First-principles data

CuGeSe₃ [C2/m]; r2SCAN+rVV10; formation energy per atom -0.22 eV per atom
Ta₂CoSi₂ [C2/m]; r2SCAN; formation energy per atom -0.60 eV per atom